Computed values

Within r2SCAN, Si on Ga's site next to interstitial H in β-Ga2O3 [C2/m] is found to have a (2+/0) transition level above the valence band of 3.07 eV.
Within r2SCAN, Lu$_2$O$_{11}$Ti$_4$ [C2/c, no. 15] is found to have an optical permittivity ε$_{opt}$ of 5.03, an ionic contribution to the dielectric constant of 29.1, a refractive index n of 2.24, a birefringence Δn of 0.203, a normal-incidence reflectivity from ε$_∞$ of 0.147 and an α$_e$ of 27.0 Å³ per formula unit.
Within r2SCAN+rVV10, InLa$_2$Te [Pmmm, no. 47] is found to have an atomic volume of 34.4 A^3/atom.
F on O's site in Cd5OS4 [I-4m2] was studied in HSE06, where its (1+/0) donor level above the valence band equals 1.72 eV and its donor ionization energy (1+/0) equals 0.02 eV.
Pt$_3$RhSi$_4$Sr$_2$ [P$\bar{4}$m2, no. 115] was studied in r2SCAN, where its N(E$_F$) with SOC equals 0.45 per eV per atom.
LiO$_4$PPb [Pna2$_1$, no. 33] was studied in HSE06, where its calculated bandgap energy equals 4.79 eV.
Within r2SCAN, ZrMo2C2 [R-3m] is found to have a calculated bandgap energy of 0.00 eV.
Within r2SCAN, B$_8$Rh$_{18}$Zn$_{11}$ [P4/mbm, no. 127] is found to have an imaginary part of the interband dielectric function at 3 eV of 11 and an imaginary part of the interband dielectric function at 5 eV of 8.0.
Li$_2$MnO$_{12}$P$_4$ [Pnma, no. 62] was studied in r2SCAN+U, where its EFG V$_{zz}$ (Li) equals -0.122 ×10²¹ V/m², its asymmetry parameter of the electric field gradient at Li equals 0.93, its abs(C$_Q$) for Li equals 0.118 MHz, its frequency of the uppermost Li NQR line equals 0.067 MHz, its EFG V$_{zz}$ (Mn) equals -3.70 ×10²¹ V/m² and its asymmetry parameter of the electric field gradient at Mn equals 0.89.
Within PET-OMat-S (machine-learned potential), AlMo5 [Cmmm] (-0.75% biaxial strain in the (010) plane) is found to have an atomic volume of 15.5 A^3/atom.
Within HSE06, $\mathrm{Ca_{La}}$ in C-type La$_2$O$_3$ (24d site (0.28, 0, 0.25)) is found to have a (2+/1+) double donor level above the valence band of 0.29 eV, a (2+/1+) double donor level below the conduction band of 4.65 eV, a (1+/1-) transition level above the valence band of 1.01 eV and a (1+/1-) transition level below the conduction band of 3.93 eV.
Al$_3$Na$_4$O$_{12}$Si$_3$ [P$\bar{4}$3n, no. 218] (at T = 600 K) was studied in r2SCAN, where its cubic anharmonic force as a percentage of the harmonic force at classical thermal displacements equals 21, its four-phonon share of heat-carrying phonon scattering in per cent equals 21 and its wave-like tunneling share of κ$_L$ in percent equals 33.